Calculated properties

gallium tin antimonide GaSn<sub>2</sub>Sb (I-42m) by r2SCAN+rVV10 => unit cell volume (96 atoms) 3036 Å³, volume per atom 31.62 Å³
AsIn<sub>3</sub>PSb (P3m1) by PBEsol+D3(BJ) => unit cell volume (6 atoms) 169.0 Å³
Ti6CuTe2 (P-62m) by PET-MAD-S 1.6 (machine-learned potential) => unit cell volume 158.7 Å³, number of formula units Z 1, volume per atom 17.64 Å³
rutile-type O<sub>2</sub>Os by DFT (PBEsol) => unit cell volume 63.83 Å³, number of atoms in the cell 6
CeYCu<sub>4</sub>In<sub>2</sub> intermetallic (P4/mmm) by MACE-MPA-0 (machine-learned potential) => unit cell volume (8 atoms) 153.0 Å³
FePt<sub>2</sub>Ni intermetallic (P4/mmm) by DFT (r2SCAN) => unit cell volume 54.14 Å³, number of formula units Z 1
La<sub>4</sub>Pb<sub>3</sub> intermetallic (R-3) by hybrid DFT (HSE06) (remark: doubtful: this method may have relaxed the cell to another structure than the given one) => unit cell volume (hexagonal axes, Z = 6) 1489 Å³
ZrN (P-62m) by MACE-MPA-0 (machine-learned potential) => unit cell volume (Z = 3) 79.64 Å³